| Crystal | Symmetry | Functional | Result |
|---|---|---|---|
| Ca3P14 | P21/c, monoclinic | r²SCAN | unit-cell volume (Z = 2) 773.8 Å³; volume per atom 22.76 Å³ |
| anatase TiO2 | I41/amd | AM05 | unit-cell volume 136.7 Å³; number of atoms in the cell 12 |